Calculated properties

With HSE, we obtain for InGa2AlO6 in P1 a mean distance from Ga to its 6 nearest neighbours of 2.031 Å.